Simulation summary

compound; space group; case; functional; work function [eV]; observed
bcc Mg(100); -; half a plane of Mg termination above Mg; r2SCAN meta-GGA; 3.6; Mg (P63/mmc): work function = 3.69 eV (photoelectric effect)
rhombohedral Zr2Mn3Ir(20-25); R-3m; -; r2SCAN meta-GGA; 3.8; -